Task: estimate the HSE06 with spin–orbit coupling result for free carriers (electrons) in barite-type BaSeO4.
Answer: (S²σ/τ)_max at T = 300 K 2.9 ×10¹⁰ W/(m K² s), (S²σ/τ)_max at T = 600 K 7.9 ×10¹⁰ W/(m K² s) and (S²σ/τ)_max at T = 900 K 14 ×10¹⁰ W/(m K² s)

Task: estimate the r²SCAN result for CaMg3O4 (calcium magnesium oxide) (space group Cmmm, no. 65).
Answer: hole effective mass along a 0.89 m0, hole effective mass along [010] 3.2 m0 and hole effective mass along the c axis 3.2 m0